DFT results

ScPd3In2 [P4/mmm]; r2SCAN meta-GGA; DOS at the Fermi level: 0.42 per eV per atom
ZnGeF₆ [#148]; HSE06 hybrid DFT; calculated E_gap: 7.3 eV
Cr₃Ag₂SbS₈ [#166]; r2SCAN+SOC; Ag orbital moment for magnetization along the c axis: 0.003 μ_B; Ag orbital moment for magnetization along the a axis: 0.000 μ_B
Sc2GeS [R-3m]; DFT-LDA; lowest optical phonon frequency at Γ (imaginary shown as negative): 199.0 cm⁻¹
Cr₂GeN [#166]; r2SCAN meta-GGA; DOS at the Fermi level: 0.48 per eV per atom
NbCa₅O₆ [#12]; DFT (PBEsol); lowest optical phonon frequency at Γ (imaginary shown as negative): 179.0 cm⁻¹
tetragonal Si₃Ge (210) [diamond structure (310)]/tetragonal ThSiO₄ (110) interface; r2SCAN+rVV10; W_sep: 0.947 J/m2; shortest interfacial contact distance: 1.74 angstrom; interface dipole barrier: 0.692 eV
Au₂Pd₆Ca [#136]; r2SCAN meta-GGA; n(Pd 4d) per atom summed over filled states: 9.4; occupied Pd 4d band center relative to the Fermi level: -2.11 eV; n(Au 5d) per atom summed over filled states: 9.7; occupied Au 5d band center relative to the Fermi level: -4.08 eV
La6Ir3Ga [P21/m]; r2SCAN meta-GGA; V_zz at the Ga nucleus: 5.29 ×10²¹ V/m²; (V_xx − V_yy)/V_zz at the Ga site: 0.95; unsigned quadrupole coupling constant (QCC) of Ga: 21.9 MHz; highest pure quadrupole resonance frequency of gallium: 12.5 MHz
Na2MnSiO4(CO3) [P21/m]; r2SCAN+U; hole effective mass along [010]: 1.5 mₑ; a-axis hole mass m_h,a: 20 mₑ
PtKTeO₆ [#149]; r2SCAN meta-GGA; plasma frequency: 0.29 eV; √⟨v_F²⟩: 0.79 ×10⁵ m/s; resistivity–mean free path product (ρλ): 500 ×10⁻¹⁶ Ω m²; ω_p,min: 0.11 eV; maximum plasma frequency: 0.35 eV; figure of merit ρλ along the optimal transport axis: 357 ×10⁻¹⁶ Ω m²
Zn₁₆Cu₇Hf₆ [#225]; r2SCAN meta-GGA; plasma frequency: 2.49 eV; √⟨v_F²⟩: 2.78 ×10⁵ m/s; resistivity–mean free path product (ρλ): 28.6 ×10⁻¹⁶ Ω m²